Calculated properties

DFT (r2SCAN) predicts that CaYPt₂Ga₂ (space group P-3m1) has a N(EF) of 0.55 per eV per atom.

DFT-PBEsol predicts that Cd₂Si₂P₃Bi (space group C2) has an E_f of -0.05 eV per atom.

DFT (r2SCAN) predicts that Sc₂MgAg (space group P4/mmm) has a plasma frequency of 2.88 eV, a Fermi velocity vF (rms) of 4.18 ×10⁵ m/s, a figure of merit ρ0λ of 26.2 ×10⁻¹⁶ Ω m², an ωp,min of 2.11 eV, a largest principal value of ωp of 3.99 eV and a ρλ along the most favorable axis of 14.3 ×10⁻¹⁶ Ω m².

r²SCAN+rVV10 predicts that C₁₅H₁₃CdN₃O₅S (space group P-1) has a number of electrons in occupied 2p states per N atom of 3.6, an occupied N 2p band center relative to the valence band maximum of -4.08 eV, a number of electrons in occupied 1s states per H atom of 0.6, an occupied H 1s band center relative to the valence band maximum of -5.81 eV, a number of electrons in occupied 4d states per Cd atom of 10 and an occupied Cd 4d band center relative to the valence band maximum of -6.30 eV.

DFT (r2SCAN) predicts that LaPtGe₂ (space group Immm) has a number of electrons in occupied 5d states per La atom of 2.2, a DOS-weighted average of E − EF over occupied La 5d states of -2.94 eV, a number of electrons in occupied 4f states per La atom of 0.2, a DOS-weighted average of E − EF over occupied La 4f states of -2.01 eV, a number of electrons in occupied 5d states per Pt atom of 8.9 and a DOS-weighted average of E − EF over occupied Pt 5d states of -3.96 eV.

DFT (r2SCAN) predicts that ScGaO₃ (space group C2/c) (T/K = 600) has a frequency ω at which the normalized cumulative κL of 100 nm grains reaches 50% of 91 1/cm and a frequency ω at which the normalized cumulative κL of 100 nm grains reaches 90% of 257 1/cm.

DFT (r2SCAN) predicts that Y₂PtAg (space group Pmc2₁) has an elastic constant C11 of 133 GPa, an elastic constant C12 of 80.1 GPa, an elastic constant C13 of 71.5 GPa, an elastic constant C22 of 124 GPa, an elastic constant C23 of 69.3 GPa and an elastic constant C33 of 112 GPa.

DFT (r2SCAN) gives Cd substituting for Sc in ScTe (space group P63/mmc) (1 in 16) a density of states within about 0.4 eV of the Fermi energy of 0.682 states/eV per atom.

DFT (r2SCAN) gives a (110)-oriented surface of orthorhombic BeSiN₂ (remark: may be polar) a surface energy per unit area of 2.71 J/m^2.

DFT (r2SCAN) predicts that ordered FeGa₀.₂₅Al₀.₇₅ (space group I4/mmm) has a total magnetic moment per atom of 0.00 μ_B/atom.

hybrid DFT (HSE06) gives an interstitial Li atom neighboring substitutional Al (Liᵢ–Al_Si) in diamond cubic Si a total magnetisation (charge state 0) of 0 μ_B.

Boltzmann equation in r²SCAN predicts that hexagonal GdInO₃ (remark: without scattering by spins) has a ratio of largest to smallest principal lattice thermal conductivity at 300 K from the phonon Boltzmann equation at the r²SCAN level of 1.13, a r2SCAN phonon thermal conductivity κph in the direction of poorest heat conduction at 300 K of 11.6 W/m·K and an isotropic average of the lattice thermal conductivity tensor at 300 K (Boltzmann transport, r2SCAN meta-GGA) of 12.11 W/m·K.

r²SCAN+U predicts that Cs₇Fe₄F₁₅ (space group P2₁/c) has an E above hull of 9 meV atom⁻¹ and a calculated density of 4.65 g/cm³.

HSEsol predicts that TaInS2 (space group P-6m2) (-1.2% uniaxial strain along [0001]) has a V/N of 19.7 Å³/atom.

hybrid DFT (HSE06) gives Ca₂CuO₃ (space group Immm) a wavenumber of the lowest-lying optical phonon at the Brillouin zone centre (negative if imaginary) of 162.3 1/cm.

GW (G0W0@r²SCAN) predicts that BiSbTe2S (space group R3m) has a calculated bandgap energy of 0.68 eV.

rVV10 gives VTe₂ (space group P-3m1) (+3.6% shear deformation between [1-100] and [0001]) an average nearest-neighbour interatomic distance of 2.738 Å, a shortest bond length from Te to its first coordination sphere of 2.738 Å and a first-shell Te bond distance (max.) of 2.747 Å.

PET-OMat-S (machine-learned potential) predicts that GePb₃C₃Sn (space group Amm2) has a wavenumber of the lowest-lying optical phonon at the Brillouin zone centre (negative if imaginary) of 39.97 1/cm.

hybrid DFT (HSE06) gives F on S's site in Tb2S3 (space group Pnma) (site 4c at 0.27 0.25 0.2) (remark: 4f levels left out) a (+1/0) level relative to the valence band maximum of 1.30 eV and a (+1/0) level's depth below the conduction band minimum of 0.02 eV.

RPBE predicts that the (112) surface of Ni5SnSi (space group P4/mmm) has an Ead of O using RPBE of -0.27 eV, a CO adsorption energy (RPBE) of -1.77 eV and a DFT-RPBE adsorption energy of atomic oxygen minus that of CO of 1.50 eV.

DFT (r2SCAN) predicts that Li₂MgSbS₄ (space group Imma) has an imaginary dielectric function ε2 (interband only) at 3 eV of 2.8 and an imaginary dielectric function ε2 (interband only) at 5 eV of 11.

DFT (r2SCAN) gives a vacant Ge site neighboring B replacing Ge (Vac_Ge–B_Ge) in zinc-blende Si₀.₅Ge₀.₅ (space group F-43m) (chemically ordered alloy) (remark: B_Ge–v_Ge(-2) can rearrange into a lower defect; B_Ge–v_Ge(-3) can rearrange into a lower defect; at or just beyond a band edge in HSE06) a (-2/-3) level relative to the valence band maximum of 0.89 eV.

r²SCAN with HSE06 band edges gives Ga vacancy in CaGa2O4 (space group P21/c) (site 4e at 0.3 0.1 0.89, in the growth that favours it most) (remark: further charges may be stable) a ΔEf(q = +3) with the Fermi energy at the VBM of 0.48 eV, a ΔEf(q = +2) with the Fermi energy at the VBM of 2.10 eV, a ΔEf(q = +1) with the Fermi energy at the VBM of 3.15 eV, a ΔEf(q = 0) with the Fermi energy at the VBM of 5.09 eV, a ΔEf(q = -1) with the Fermi energy at the VBM of 6.82 eV and a ΔEf(q = -2) with the Fermi energy at the VBM of 9.68 eV.

DFT (r2SCAN) gives Co₂Ga₃ (space group P-3m1) a cobalt site moment of 0.71 μ_B.